Simulation summary

MgNiMnO4 (P4122) was studied in r2SCAN+U, where its volume of the conventional unit cell equals 286.2 Å³, its number of atoms in the cell equals 28 and its volume per atom equals 10.22 Å³.
omega-Ta was studied in EAM (force field), where its cell volume (3 atoms) equals 53.89 Å³.
Mg2Al (P63/mmc) was studied in TM, where its unit cell volume (Z = 2) equals 118.1 Å³.
Within AM05, Ag2Sn5 (#12) is found to have a volume of the conventional unit cell (Z = 2) of 332.7 Å³.
PdNiSi4 (#166) was studied in SevenNet-0 (machine-learned potential) (remark: doubtful: it relaxed to a cell whose proportions differ from the given one's by over 8%), where its unit-cell volume (hexagonal axes) equals 265.3 Å³ and its number of formula units Z equals 3.
TiCuZnAl (#47) was studied in PET-OMAD-S (machine-learned potential), where its unit cell volume (Z = 1) equals 56.21 Å³.
Within PET-OMat-S (machine-learned potential), La3PuBr12 (#174) is found to have a unit cell volume of 509.2 Å³ and a number of formula units Z of 1.
Within PET-OMAD-S (machine-learned potential), ScNbTe2 (#164) is found to have a cell volume of 89.12 Å³ and a number of formula units Z of 1.
Cr4AgZnTe4Se4 (Imm2) was studied in PBEsol, where its cell volume equals 638.0 Å³, its number of atoms in the cell equals 28 and its volume per atom equals 22.78 Å³.
Within PBEsol, Ba2NiGe (#160) is found to have a conventional cell volume (hexagonal axes) of 412.2 Å³, a number of formula units Z of 3 and a volume per atom of 34.35 Å³.
Within optB88-vdW, ordered W0.5Mo0.5STe (#187) is found to have a unit cell volume (6 atoms) of 134.7 Å³ and a volume per atom of 22.44 Å³.
Within r2SCAN, HfPdAl (#189) is found to have a unit cell volume (Z = 3) of 155.8 Å³.
(As4SeS2)(As4S3)2 (P-1) was studied in r2SCAN+rVV10, where its volume of the conventional unit cell (Z = 2) equals 1128 Å³.
Within rVV10, Kr (#229) is found to have a conventional cell volume (2 atoms) of 86.15 Å³ and a volume per atom of 43.07 Å³.
Ti3VCr2N2 (#164) was studied in PET-OMat-S (machine-learned potential), where its cell volume V equals 194.5 Å³ and its number of atoms in the cell equals 16.
Within rVV10, ethylene glycol (C2H6O2) is found to have a cell volume (Z = 4) of 307.0 Å³ and a volume per atom of 7.675 Å³.